1. TiTaS2Se2 in C2/m: rev-vdW-DF2 unit-cell volume (Z = 2) 245.1 Å³
2. Y₂SSeH₂ in P3̄m1: DFT (r2SCAN) volume of the conventional unit cell (Z = 1) 95.65 Å³, volume per atom 15.94 Å³
3. Pd5BiS2 in I4/mmm: r2SCAN+rVV10 unit cell volume 284.3 Å³, number of atoms in the cell 16
4. In₄NAs₃ in P3m1: TM cell volume V 197.4 Å³, number of formula units Z 1